{"compound": "cubic Sc2O3", "system": "Mg at an interstitial site", "method": "r²SCAN with HSE06 band edges", "remark": "further charges may be stable", "luminescence band width at 300 K for capture of a hole by the defect with charge +1 [eV]": 0.65}
{"compound": "beta-Al2TiO5", "space_group": "Cmcm", "system": "Ga on Ti's site", "method": "r²SCAN with HSE06 band edges", "remark": "further charges may be stable", "PL FWHM (300 K, electron capture, initial charge 0) [eV]": 0.73}
{"compound": "MgSnAsP", "space_group": "I2_12_12_1, orthorhombic", "system": "Sn vacancy", "method": "r²SCAN+rVV10 with HSE06 band edges", "remark": "further charges may be stable", "PL FWHM (300 K, electron capture, initial charge +1) [eV]": 0.37}
{"compound": "SrMg2N2", "space_group": "P-3m1, trigonal", "system": "Mg vacancy", "method": "r²SCAN with HSE06 band edges", "PL FWHM (300 K, electron capture, initial charge -1) [eV]": 0.45}
{"compound": "KPt2S3", "space_group": "R-3m", "system": "P on S's site", "method": "r²SCAN with HSE06 band edges", "luminescence band width at 300 K for capture of a hole by the defect with charge -1 [eV]": 0.33}
{"compound": "Li2ScIO6", "space_group": "R3, rhombohedral", "system": "C-for-O substitution, Wyckoff position 9b at (0.01, 0.38, 0.45)", "method": "r²SCAN with HSE06 band edges", "remark": "further charges may be stable", "luminescence band width at 300 K for capture of a hole by the defect with charge +1 [eV]": 0.82}
{"compound": "WSeS", "space_group": "P-3m1, trigonal", "system": "F-for-Se substitution", "method": "r²SCAN+rVV10 with HSE06 band edges", "PL FWHM (300 K, electron capture, initial charge +1) [eV]": 0.34}
{"compound": "3R-AgGaO2", "system": "N-for-O substitution", "method": "HSE06", "PL FWHM (300 K, electron capture, initial charge 0) [eV]": 0.34}
{"compound": "Hf3TiO8", "space_group": "I-42m, tetragonal", "system": "Ni-for-Hf substitution, 4d site at (0, 0.5, 0.25)", "method": "r²SCAN with HSE06 band edges", "PL FWHM (300 K, electron capture, initial charge -1) [eV]": 0.66}
{"compound": "Ga7BN8", "space_group": "Cm", "system": "Cr on Ga's site, site 4b at 0.34 0.24 0.17", "method": "r²SCAN with HSE06 band edges", "luminescence band width at 300 K for capture of a hole by the defect with charge 0 [eV]": 0.56}
{"compound": "Ag2SnGeS4", "space_group": "Pmn2_1, orthorhombic", "system": "In-for-Sn substitution", "method": "r²SCAN with HSE06 band edges", "PL FWHM (300 K, electron capture, initial charge 0) [eV]": 0.34}
{"compound": "CuNbS3", "space_group": "Pnma, orthorhombic", "system": "vanadium-for-Nb substitution", "method": "r²SCAN with HSE06 band edges", "luminescence band width at 300 K for capture of a hole by the defect with charge -1 [eV]": 0.24}
{"compound": "Ba2TiS4", "space_group": "P2_1/m, monoclinic", "system": "La-for-Ba substitution, 2e site (0.21, 0.25, 0.04)", "method": "r²SCAN+rVV10 with HSE06 band edges", "remark": "further charges may be stable", "luminescence band width at 300 K for capture of a hole by the defect with charge 0 [eV]": 0.39}
{"compound": "4H-SiC", "space_group": "P6_3mc, hexagonal", "system": "Li-for-Si substitution, crystallographic site 2a located at 0, 0, 0", "method": "r²SCAN with HSE06 band edges", "remark": "further charges may be stable", "luminescence band width at 300 K for capture of a hole by the defect with charge -2 [eV]": 0.33}
{"compound": "chalcopyrite CuGaSe2", "system": "antisite Se on the Ga sublattice", "method": "HSE06", "PL FWHM (300 K, electron capture, initial charge 0) [eV]": 0.30}
{"compound": "β-B2O3", "space_group": "Cmc2_1, orthorhombic", "system": "C-for-O substitution, Wyckoff position 8b at (0.21, 0.13, 0.35)", "method": "r²SCAN with HSE06 band edges", "remark": "further charges may be stable", "luminescence band width at 300 K for capture of a hole by the defect with charge -2 [eV]": 0.98}